r2SCAN+rVV10 gives ScHBr$_{2}$ (P6$_{3}$/mmc, No. 194) a CBM effective mass of 1.70 m_0. r2SCAN meta-GGA gives La2PtAgGe4 (Amm2) a reflectance (λ = 450 nm) of 49 %, a reflectance (λ = 550 nm) of 51 %, a reflectance (λ = 633 nm) of 54 % and a reflectance (λ = 650 nm) of 54 %. rVV10 gives C$_{3}$HClO$_{3}$ (P2$_{1}$/c, No. 14) a B$_{0}$ of 11 GPa. r2SCAN meta-GGA predicts that Ba(O$_{2}$)$_{3}$ (C2/c, No. 15) has a largest site-resolved magnetic moment of 0.47 Bohr magnetons, a μ$_{0M}$ of 0.41 T and an energy of the lowest non-ferromagnetic order relative to the ferromagnetic state of 2 meV per magnetic atom.